Calculated properties

crystal	symmetry	theory	remark	result
In7PBi4Sb2	#160	PBEsol	-	unit cell volume (hexagonal axes, Z = 3) 1473 Å³
RbTlCl2	#38	r2SCAN	-	unit cell volume (Z = 2) 256.8 Å³; volume per atom 32.10 Å³
La6In2C	#225	r2SCAN	-	unit cell volume 1107 Å³; number of atoms in the cell 36
rock-salt europium monosulfide	-	r2SCAN	-	unit cell volume (Z = 4) 201.4 Å³
Cd2ZnSeTeS	#9	PBEsol	-	unit cell volume (Z = 4) 638.6 Å³; volume per atom 26.61 Å³
Gd2SiWO8	#82	PET-OMat-S (machine-learned potential)	-	unit cell volume (Z = 2) 296.6 Å³; volume per atom 12.36 Å³
Fe3CoNi2	#123	HISS	doubtful: the cell isn't fully relaxed	unit cell volume (Z = 1) 75.89 Å³; volume per atom 12.65 Å³
MgS2	#194	revPBE+D4	-	unit cell volume (6 atoms) 119.4 Å³; volume per atom 19.90 Å³
Ga3AlPAs3	#25	PBEsol+D3(BJ)	-	unit cell volume 174.2 Å³; number of formula units Z 1; volume per atom 21.78 Å³
CaTaFe4	#216	PBEsol	-	unit cell volume (24 atoms) 330.7 Å³
Sn2GeSi5	#111	SevenNet-0 (machine-learned potential)	-	unit cell volume 190.4 Å³; number of formula units Z 1; volume per atom 23.80 Å³
Al2NP	#8	PBEsol	-	unit cell volume 234.7 Å³; number of atoms in the cell 16; volume per atom 14.67 Å³
NiCu	#221	CHGNet 0.3.0 (machine-learned potential)	-	unit cell volume 22.43 Å³; number of formula units Z 1
V3SeS3	#8	r2SCAN	-	unit cell volume (14 atoms) 240.5 Å³
lithium calcium hexafluoroaluminate	#163	BEEF-vdW	-	unit cell volume 221.6 Å³; number of formula units Z 2; volume per atom 12.31 Å³
SrMgCu2Ga2	#164	HSE06	-	unit cell volume 120.3 Å³; number of formula units Z 1
Pb2CdSnS4	R-3m	r2SCAN	-	unit cell volume (hexagonal axes) 586.5 Å³; number of atoms in the cell 24
PdS2Cl2	#12	rVV10	-	unit cell volume 212.6 Å³; number of formula units Z 2
MnRhP	P4/nmm	r2SCAN+rVV10	-	unit cell volume (6 atoms) 74.94 Å³; volume per atom 12.49 Å³
LaYSi2H2	#38	r2SCAN	-	unit cell volume (Z = 2) 199.4 Å³
Cs4Ag2PAs	#38	HSE06	-	unit cell volume (16 atoms) 587.8 Å³
Sc3Ru2Ga	#123	PBEsol	-	unit cell volume (6 atoms) 100.0 Å³
CoRh2Au	#119	PBEsol	-	unit cell volume 110.0 Å³; number of atoms in the cell 8
Sr10Ca2Ga4Al10O32Te	#82	r2SCAN	-	unit cell volume (118 atoms) 1894 Å³